Simulation summary

Na4CeAc3S8 (space group R-3m) / r2SCAN+rVV10 / mean Bader atomic volume of sodium 9.9 Å3 / mean Bader atomic volume of cerium 20.8 Å3 / mean Bader atomic volume of actinium 24.5 Å3 / mean Bader atomic volume of sulfur 36.0 Å3
Al4Ba3Pd4 (space group Cmcm) / r2SCAN / mean Bader atomic volume of barium 28.7 Å3 / mean Bader atomic volume of palladium 33.8 Å3 / mean Bader atomic volume of aluminum 11.7 Å3
Ra3CdSi2O8 (space group P-3m1) / r2SCAN / mean Bader atomic volume of radium 26.4 Å3 / mean Bader atomic volume of cadmium 13.7 Å3 / mean Bader atomic volume of silicon 2.8 Å3 / mean Bader atomic volume of oxygen 15.5 Å3
As3Ca2Pd4 (space group I-4m2) / r2SCAN / mean Bader atomic volume of calcium 13.9 Å3 / mean Bader atomic volume of palladium 21.8 Å3 / mean Bader atomic volume of arsenic 20.8 Å3
Ga6PtY (space group P4/mmm) / r2SCAN / mean Bader atomic volume of yttrium 17.5 Å3 / mean Bader atomic volume of platinum 23.1 Å3 / mean Bader atomic volume of gallium 17.7 Å3
Cs2KP (space group P63/mmc) / r2SCAN+rVV10 / mean Bader atomic volume of cesium 41.8 Å3 / mean Bader atomic volume of potassium 25.5 Å3 / mean Bader atomic volume of phosphorus 52.4 Å3
Cu3Fe4(PO4)6 (space group P-1) / r2SCAN+U / mean Bader atomic volume of copper 10.0 Å3 / mean Bader atomic volume of iron 7.6 Å3 / mean Bader atomic volume of phosphorus 2.8 Å3 / mean Bader atomic volume of oxygen 13.6 Å3
Ag5AsO6 (space group C2/m) / r2SCAN / mean Bader atomic volume of silver 16.4 Å3 / mean Bader atomic volume of arsenic 6.1 Å3 / mean Bader atomic volume of oxygen 10.7 Å3
Al5IrLa (space group P4/mmm) / r2SCAN / mean Bader atomic volume of lanthanum 21.6 Å3 / mean Bader atomic volume of iridium 42.1 Å3 / mean Bader atomic volume of aluminum 14.4 Å3
AsSbSc2Ti2 (space group I4mm) / r2SCAN / mean Bader atomic volume of scandium 12.4 Å3 / mean Bader atomic volume of titanium 14.6 Å3 / mean Bader atomic volume of antimony 33.9 Å3 / mean Bader atomic volume of arsenic 28.9 Å3
NiSe4Zr2 (space group Cm) / r2SCAN / mean Bader atomic volume of nickel 13.4 Å3 / mean Bader atomic volume of zirconium 13.6 Å3 / mean Bader atomic volume of selenium 28.3 Å3
GaIrMnRh (space group F-43m) / r2SCAN / mean Bader atomic volume of manganese 9.5 Å3 / mean Bader atomic volume of rhodium 16.0 Å3 / mean Bader atomic volume of iridium 18.9 Å3 / mean Bader atomic volume of gallium 10.6 Å3
CsF9Te2 (space group P-1) / r2SCAN+rVV10 / mean Bader atomic volume of cesium 34.2 Å3 / mean Bader atomic volume of tellurium 16.0 Å3 / mean Bader atomic volume of fluorine 15.3 Å3
RhTa3 (space group P4/mmm) / r2SCAN / mean Bader atomic volume of tantalum 16.2 Å3 / mean Bader atomic volume of rhodium 19.1 Å3
AgMg8Sc2 (space group P4/mmm) / r2SCAN / mean Bader atomic volume of scandium 17.8 Å3 / mean Bader atomic volume of magnesium 19.7 Å3 / mean Bader atomic volume of silver 56.4 Å3
ordered Ge0.5Si0.5 (space group C2/m) / r2SCAN / mean Bader atomic volume of germanium 23.9 Å3 / mean Bader atomic volume of silicon 20.0 Å3
Au2Bi6Pt (space group P-31m) / r2SCAN+rVV10 / mean Bader atomic volume of platinum 27.1 Å3 / mean Bader atomic volume of gold 25.1 Å3 / mean Bader atomic volume of bismuth 29.5 Å3
ordered Ba0.5Sr0.5As (space group P-62m) / r2SCAN+rVV10 / mean Bader atomic volume of barium 29.9 Å3 / mean Bader atomic volume of strontium 21.7 Å3 / mean Bader atomic volume of arsenic 40.5 Å3
Mg3Mo2O8(OH)2 (space group P21/c) / r2SCAN / mean Bader atomic volume of magnesium 4.7 Å3 / mean Bader atomic volume of molybdenum 11.1 Å3 / mean Bader atomic volume of oxygen 16.9 Å3 / mean Bader atomic volume of hydrogen 2.0 Å3
B6Co2La (space group Immm) / r2SCAN / mean Bader atomic volume of lanthanum 17.0 Å3 / mean Bader atomic volume of cobalt 9.5 Å3 / mean Bader atomic volume of boron 7.9 Å3
Rh2GaP (space group P21/c) / r2SCAN / mean Bader atomic volume of rhodium 15.8 Å3 / mean Bader atomic volume of gallium 13.2 Å3 / mean Bader atomic volume of phosphorus 12.9 Å3
B6Be4O12S (space group I-43m) / r2SCAN / mean Bader atomic volume of beryllium 1.5 Å3 / mean Bader atomic volume of boron 1.1 Å3 / mean Bader atomic volume of oxygen 11.8 Å3 / mean Bader atomic volume of sulfur 29.5 Å3
FeMg30O32V (space group P4/mmm) / r2SCAN+U / mean Bader atomic volume of magnesium 4.5 Å3 / mean Bader atomic volume of iron 9.0 Å3 / mean Bader atomic volume of vanadium 9.4 Å3 / mean Bader atomic volume of oxygen 14.0 Å3
Br5NaTl4 (space group Immm) / r2SCAN+rVV10 / mean Bader atomic volume of sodium 10.3 Å3 / mean Bader atomic volume of thallium 32.4 Å3 / mean Bader atomic volume of bromine 39.6 Å3